DFT results

Q: What does SevenNet-0 (machine-learned potential) give for hexagonal Zr3CuPd2Al3 in P-62m (remark: doubtful: it relaxed to a cell whose proportions differ from the given one's by over 8%)?
A: The cell volume V is 157.5 Å³, the number of formula units Z is 1 and the volume per atom is 17.50 Å³.

Q: What does PET-MAD-S 1.6 (machine-learned potential) give for rhombohedral Co4Ga3Al in R-3m?
A: The unit cell volume (hexagonal axes) is 273.3 Å³, the number of atoms in the cell is 24 and the volume per atom is 11.39 Å³.

Q: What does r²SCAN give for cubic HfZn in Pm-3m?
A: The volume of the conventional unit cell is 35.26 Å³ and the number of formula units Z is 1.

Q: What does GGA-PBE give for rhombohedral Y8Si3I8 in R-3m?
A: The unit-cell volume (hexagonal axes, 57 atoms) is 2082 Å³.

Task: estimate the PET-OMat-S (machine-learned potential) result for Ti3Fe4Ga in P4/mmm.
Answer: unit cell volume (8 atoms) 101.2 Å³

Q: What does GGA-PBEsol give for tetragonal BaTiO3?
A: The conventional cell volume (5 atoms) is 64.06 Å³.

Task: estimate the MACE-MPA-0 (machine-learned potential) result for monoclinic V2OH2F2 in C2/c.
Answer: volume of the unit cell (Z = 4) 345.0 Å³

Q: What does r²SCAN give for cubic ZrO2?
A: The unit cell volume is 132.0 Å³ and the number of formula units Z is 4.

Q: What does r²SCAN+rVV10 give for BiMnMoTe4 in R3m?
A: The conventional cell volume (hexagonal axes, 21 atoms) is 611.5 Å³.

Q: What does PET-OMAD-S (machine-learned potential) give for rhombohedral NaInO2 in R-3m?
A: The volume of the unit cell (hexagonal axes, Z = 3) is 149.7 Å³ and the volume per atom is 12.48 Å³.

Q: What does MACE-MPA-0 (machine-learned potential) give for hexagonal SnGe in P6_3mc?
A: The cell volume is 114.6 Å³ and the number of formula units Z is 2.

Task: estimate the r²SCAN+D3(BJ)-ATM result for 2H-TaSe2.
Answer: cell volume 135.0 Å³ and number of atoms in the cell 6